Computed values

[r2SCAN+rVV10] Im-3m Fe(100) on P-4m2 InGaSb2(001) [zincblende (100)] (remark: this method failed a lab check: work of separation): work of separation = 1.99 J m-2
[r²SCAN] N₂ScSn₂Ti₃ in #156: abs. cross section per particle volume (small sphere in water, 400–700 nm) = 17 μm²/μm³, abs. cross section per particle volume (small sphere in water, 700–1350 nm) = 6.0 μm²/μm³
[r2SCAN+rVV10] CsFH₃O₃P in #14: average Bader charge of Cs = 0.92 e, average Bader charge of H = 0.27 e, average Bader charge of P = 3.66 e, average Bader charge of O = -1.52 e, average Bader charge of F = -0.81 e
[r2SCAN+U+rVV10] Br₆K₄Mn in #167: energy above the convex hull = 0.0 meV per atom, mass per unit volume = 3.29 g cm⁻³; vs lab value: density 3.18 g/cm³ (K4CdCl6 type, powder, 298 K, pycnometry and X-ray)
[r2SCAN+rVV10] AlSe₃Y in #8: hole density-of-states effective mass = 2.1 mₑ, effective valence band density of states (300 K) = 7.8e+19 per cm³, splitting of the top two valence bands = 0.16 eV
[r²SCAN] Ga₂Mg₃Pt₃ in #193: zz component of the Mg electric-field-gradient tensor in its principal axis system = -1.09 ×10²¹ V/m², η of the EFG at Mg = 0.43, Mg quadrupolar coupling constant C_Q (absolute value) = 5.25 MHz, maximum magnesium nuclear quadrupole resonance (NQR) frequency = 1.52 MHz
[r²SCAN] Mo₂NiTi₂ in #139: DOS at E_F = 0.51 per eV per atom
[GGA-PBEsol] FeO₆Sc₂V in #146 (remark: doubtful): calculated band-gap energy = 0.00 eV
[HSE] C₃HfTi₃ in #63: calculated band-gap energy = 0.00 eV
[r2SCAN+rVV10] LiAgBr2 in P-4m2: calculated smallest direct gap = 2.76 eV
[r²SCAN] ordered HgSe₀.₅Te₀.₅ in #156, at p = 0.5 GPa: cell volume per atom = 32.2 Å³/atom
[r²SCAN] V12PtSi3 in Pmmm: vanadium 3d occupation number per atom = 4.0, mean energy of the filled vanadium 3d states measured from the Fermi level = -1.64 eV, platinum 5d occupation number per atom = 8.7, mean energy of the filled platinum 5d states measured from the Fermi level = -5.08 eV, silicon 3p occupation number per atom = 3.2, mean energy of the filled silicon 3p states measured from the Fermi level = -3.62 eV